AlVO₄ (aluminum vanadate) (F-43m, #216) by HSE06 -> cell volume (24 atoms) 497.4 Å³, volume per atom 20.73 Å³
Li₃NiH₆ (C2/m, #12) by PBEsol (remark: doubtful: it relaxed to a cell whose proportions differ from the given one's by over 8%) -> volume of the unit cell (20 atoms) 155.1 Å³
Ti₂WAl (P4/mmm, #123) by r2SCAN -> unit cell volume (4 atoms) 64.41 Å³
MoSe₃ (molybdenum triselenide) (Amm2, #38) by r2SCAN+D4 -> volume of the unit cell (Z = 4) 421.1 Å³, volume per atom 26.32 Å³